Calculated properties

diindium pentatelluride (I4/m), temperature: 300 K; r²SCAN+rVV10; lattice thermal conductivity κL of an individual 100 nm crystallite along the a axis: 1.4 W m-1 K-1; intragranular κ_lat along the b axis (grain size 100 nm): 1.4 W m-1 K-1; single-grain lattice thermal conductivity κl (c axis, 100 nm grain): 2.0 W m-1 K-1
Al2Pd8B (C2/m); DFT (r2SCAN); Pd–B nearest-neighbor distance: 2.10 Å; Pd–Al nearest-neighbor distance: 2.46 Å
Cu(001)/lithiophosphate-type Li3PO4(110) interface; r²SCAN+rVV10 (remark: this method failed a lab check: a work of adhesion's change between two substrates); separation work: 0.55 J m-2; work of adhesion (capped at twice the metal surface energy): 0.55 J m-2; equilibrium contact angle: 137 deg
Cu3BiS4 (I-42m), (110)-oriented surface, top layer a half-occupied layer of S, then 2 Cu and, on the other side, top layer a half-occupied layer of S, then BiCuS2; DFT (r2SCAN); surface energy averaged over both terminations: 0.40 J m-2; directionally averaged mean tensile surface stress f: 0.4 N/m